r2SCAN with HSE06 band edges gives a substitutional magnesium impurity at the scandium site in double perovskite Ba₂ScSbO₆ (remark: further charges may be stable) a number of unpaired electrons in the 0 charge state of 1 and a number of unpaired electrons in the -1 charge state of 0.00.
r2SCAN+rVV10 with HSE06 band edges gives a tin antisite on the selenium site in alpha-SnSe (remark: further charges may be stable) a number of unpaired electrons in the +4 charge state of 0.00, a number of unpaired electrons in the 0 charge state of 0.00, a number of unpaired electrons in the -1 charge state of 1 and a number of unpaired electrons in the -2 charge state of 0.00.
r2SCAN with HSE06 band edges predicts that a substitutional strontium atom in diamond-cubic Ge in Fd3̄m, cubic (remark: further charges may be stable) has a number of unpaired electrons in the 0 charge state of 0.00 and a number of unpaired electrons in the -1 charge state of 1.
r2SCAN+rVV10 with HSE06 band edges predicts that a gallium vacancy defect in C₈H₁₄ClGaN₆S₂ in P1̄, triclinic has a number of unpaired electrons in the 0 charge state of 1 and a number of unpaired electrons in the -1 charge state of 0.00.
r2SCAN+rVV10 with HSE06 band edges gives a silver antisite on the cadmium site in AgCd₂GaSe₄ in I4̄2m, tetragonal a number of unpaired electrons in the 0 charge state of 1 and a number of unpaired electrons in the -1 charge state of 0.00.
r2SCAN+rVV10 with HSE06 band edges predicts that a tin vacancy defect in Sn₂TeS₃ in C2/m, monoclinic (lattice site 4i, frac. coords [0.25, 0, 0.5]) has a number of unpaired electrons in the +2 charge state of 0.00, a number of unpaired electrons in the +1 charge state of 1 and a number of unpaired electrons in the 0 charge state of 0.00.
r2SCAN+rVV10 with HSE06 band edges predicts that interstitial selenium in AgIn₅Se₈ in P4̄2m, tetragonal (remark: further charges may be stable) has a number of unpaired electrons in the +2 charge state of 0.00, a number of unpaired electrons in the +1 charge state of 1 and a number of unpaired electrons in the 0 charge state of 0.00.
r2SCAN with HSE06 band edges gives a substitutional carbon impurity at the oxygen site in Y₂MoO₃(SeO₃)₃ in P1̄, triclinic (lattice site 2i, frac. coords [0.08, 0.6, 0.38]) (remark: further charges may be stable) a number of unpaired electrons in the +4 charge state of 0.00, a number of unpaired electrons in the +2 charge state of 0.00, a number of unpaired electrons in the +1 charge state of 1 and a number of unpaired electrons in the -2 charge state of 0.00.
r2SCAN with HSE06 band edges gives Co on Cu's site in Cu2Al2TeSe3 in C2 (remark: further charges may be stable) a number of unpaired electrons in the +1 charge state of 3 and a number of unpaired electrons in the 0 charge state of 2.
r2SCAN+rVV10 with HSE06 band edges gives an arsenic vacancy defect in Sr₄SbAsO in I4mm, tetragonal a number of unpaired electrons in the +3 charge state of 0.00, a number of unpaired electrons in the +2 charge state of 1 and a number of unpaired electrons in the +1 charge state of 0.00.
r2SCAN with HSE06 band edges gives a substitutional antimony impurity at the titanium site in Pb₂ZrTiO₆ in R3m, rhombohedral a number of unpaired electrons in the +1 charge state of 0.00 and a number of unpaired electrons in the 0 charge state of 1.
r2SCAN with HSE06 band edges gives interstitial oxygen in Li₄GeO₄ in Cmcm, orthorhombic (remark: further charges may be stable) a number of unpaired electrons in the +1 charge state of 1, a number of unpaired electrons in the 0 charge state of 0.00 and a number of unpaired electrons in the -2 charge state of 0.00.
r2SCAN with HSE06 band edges gives a substitutional nitrogen impurity at the oxygen site in Al₄GeO₈ in C2/m, monoclinic (lattice site 4i, frac. coords [0.44, 0, 0.08]) (remark: further charges may be stable) a number of unpaired electrons in the 0 charge state of 1 and a number of unpaired electrons in the -1 charge state of 0.00.
r2SCAN with HSE06 band edges predicts that a substitutional carbon impurity at the oxygen site in anhydrite (CaSO₄) (8f lattice site located at 0, 0.2, 0.58) has a number of unpaired electrons in the +2 charge state of 0.00, a number of unpaired electrons in the +1 charge state of 1, a number of unpaired electrons in the 0 charge state of 0.00, a number of unpaired electrons in the -1 charge state of 1 and a number of unpaired electrons in the -2 charge state of 0.00.
r2SCAN with HSE06 band edges gives a mercury antisite on the cadmium site in HgCd₂O₃ in R3̄m, rhombohedral a number of unpaired electrons in the +1 charge state of 1 and a number of unpaired electrons in the 0 charge state of 0.00.
r2SCAN with HSE06 band edges predicts that a substitutional lithium impurity at the strontium site in Sr₆YAl(BO₃)₆ in R3̄, rhombohedral (remark: further charges may be stable) has a number of unpaired electrons in the 0 charge state of 1 and a number of unpaired electrons in the -1 charge state of 0.00.